- RbCl2 (I4/mmm, tetragonal), biaxial ε_∥ = +1.5%, (110) plane: BEEF-vdW conduction-band effective mass 1.69 mₑ